{"formula": "SrScAsH2", "sg": "#63", "case": "at 300 K", "xc": "r²SCAN", "lattice thermal conductivity (kL) [W/(m K)]": 11, "isotopically pure lattice thermal conductivity [W/(m K)]": 11, "κ_lat (grain size 100 nm) [W/(m K)]": 7.3, "lattice contribution to the thermal diffusivity [mm²/s]": 6.6, "CV per unit volume [MJ/(m³ K)]": 1.64, "heat-capacity-weighted phonon–phonon linewidth in per cent of frequency": 1.1}
{"formula": "Ba2VSe3F2", "sg": "#62", "xc": "r²SCAN", "electron effective mass along a [m₀]": 2.9, "effective mass of electrons along the crystallographic c axis [m₀]": 12}
{"formula": "Zr3Co2Pd", "sg": "#123", "xc": "r²SCAN", "bulk elastic modulus [GPa]": 137}
{"formula": "Zn2BeO3", "sg": "#44", "case": "CB electrons", "xc": "r²SCAN + SOC", "Seebeck coefficient at 300 K and a carrier concentration of 1e+18 cm⁻³ [μV K⁻¹]": -344, "Seebeck coefficient at 300 K and a carrier concentration of 1e+19 cm⁻³ [μV K⁻¹]": -161, "Seebeck coefficient at 300 K and a carrier concentration of 1e+20 cm⁻³ [μV K⁻¹]": -46}
{"formula": "HfZr3Ge2C2", "sg": "P3m1", "xc": "r²SCAN", "C 2p PDOS per atom integrated over occupied states": 3.3, "centroid of the occupied C 2p PDOS (EF = 0) [eV]": -3.42}
{"formula": "La2Bi4O9", "sg": "C2", "xc": "r²SCAN", "bulk elastic modulus [GPa]": 78}
{"formula": "Y12Ni6Pt", "sg": "#204", "xc": "r²SCAN", "number of interstitial electrons per formula unit": 1.36}
{"formula": "vanadium dioxide", "sg": "#14", "xc": "r²SCAN+U", "largest atom-resolved magnetic moment [μ_B]": 0.80, "μ_0M_s [T]": 0.35, "ferromagnetic stabilization energy relative to the lowest competing magnetic order [meV per magnetic atom]": 15}
{"formula": "La6FeGe2", "sg": "P-62m", "xc": "r²SCAN", "bulk elastic modulus [GPa]": 48}
{"formula": "ZrNbSi", "sg": "#62", "xc": "r²SCAN", "real permittivity ε′ at 633 nm": 3.1, "imaginary part of the dielectric function at 633 nm": 22}
{"formula": "CaY2F8", "sg": "C2/m", "xc": "r²SCAN", "remark": "elastically unstable", "elastic constant C11 [GPa]": 196, "elastic constant C12 [GPa]": 49.8, "elastic constant C13 [GPa]": 41.2, "elastic constant C22 [GPa]": 204, "elastic constant C23 [GPa]": 57.0, "elastic constant C33 [GPa]": 148}
{"formula": "Cu2O", "sg": "P21/m", "xc": "r²SCAN", "avg. Bader charge (Cu) [e]": 0.57, "avg. Bader charge (O) [e]": -1.14}
{"formula": "Ho2ZnS4", "sg": "Pnma", "case": "(100) surface, ending in Ho over 2 S, from the bulk band edges", "xc": "HSE06", "remark": "4f levels left out", "surface electron affinity [eV]": 3.80}
{"formula": "Co2GaAl", "sg": "#123", "xc": "r²SCAN", "DOS at the Fermi level [per eV per atom]": 0.21}
{"formula": "Li2FeSiO4", "sg": "P21/c", "case": "at 300 K", "xc": "r²SCAN+U", "size of cubic forces relative to harmonic forces in per cent for classical thermal motion": 17, "percent 4-phonon contribution to τ⁻¹ of heat-carrying phonons": 6, "wave-like tunneling share of κL in percent": 5}
{"formula": "Mn5Ge3B", "sg": "#193", "xc": "r²SCAN", "magnetic Curie temperature [K]": 971, "mean-field ordering temperature [K]": 1690, "paramagnetic Curie–Weiss temperature [K]": 1640, "width of the magnon spectrum [meV]": 645}
{"formula": "K3LaCe2Se6", "sg": "#12", "xc": "r²SCAN+rVV10 shifted to the HSE06 gap", "RI (long-wavelength limit)": 2.06, "electronic part of the relative permittivity (εel)": 4.26, "optical constant n at 589 nm": 2.13, "zero-frequency electronic birefringence Δn(0)": 0.104, "589 nm birefringence": 0.121, "Abbe no.": 23}
{"formula": "Sr3CaRu2O9", "sg": "#14", "xc": "r²SCAN", "total magnetic moment per atom [μB per atom]": 0.00}
{"formula": "BaLa2Au", "sg": "#99", "xc": "AM05", "formation energy [eV per atom]": -0.29}
{"formula": "CaCo2Si4O12", "sg": "C2", "xc": "r²SCAN+U", "ρ [g cm⁻³]": 3.61}
{"formula": "ZrSeSBr2", "sg": "P-1", "xc": "r²SCAN+rVV10", "formation energy [eV per atom]": -1.34}
{"formula": "Ti2Cu", "sg": "#139", "case": "neutral copper vacancy defect, Cu-rich", "xc": "r²SCAN", "formation energy before relaxation [eV]": 1.50, "change in net magnetisation [μ_B]": 0.0}
{"formula": "Y3Ni4Ge4", "sg": "Immm", "xc": "r²SCAN", "imaginary part of the interband dielectric function at 0.5 eV": 29, "imaginary part of the interband dielectric function at 0.75 eV": 23, "imaginary part of the interband dielectric function at 1 eV": 25, "imaginary part of the interband dielectric function at 1.25 eV": 21, "imaginary part of the interband dielectric function at 1.5 eV": 17, "imaginary part of the interband dielectric function at 2 eV": 16}
{"formula": "RaFe2(PO4)2", "sg": "P-1", "xc": "r²SCAN+U shifted to the HSE06 gap", "RI (long-wavelength limit)": 1.76, "electronic part of the relative permittivity (εel)": 3.11, "optical constant n at 589 nm": 1.79, "zero-frequency electronic birefringence Δn(0)": 0.025, "589 nm birefringence": 0.031, "Abbe no.": 42}